DFT results

* Li3YSc2Te6 (space group #12): r2SCAN+rVV10 average volume per atom 26.6 Å3/atom
* InCdBiBr5Cl (space group #1): HSE06 hybrid DFT average volume per atom 36.7 Å3/atom
* Nb2WFe (space group #123): r2SCAN meta-GGA average volume per atom 15.9 Å3/atom
* CaYIr2Al (space group #5): DFT (PBEsol) average volume per atom 19.8 Å3/atom
* Al5P4Sb (space group I-4m2): LC-ωPBE average volume per atom 21.5 Å3/atom
* TiF4 (space group I4/mmm): r2SCAN+rVV10 average volume per atom 11.8 Å3/atom
* C20H24N2O6S2 (space group P-1): r2SCAN+rVV10 average volume per atom 9.0 Å3/atom
* Cu5Sn (space group P2/m): HSE06 hybrid DFT average volume per atom 13.6 Å3/atom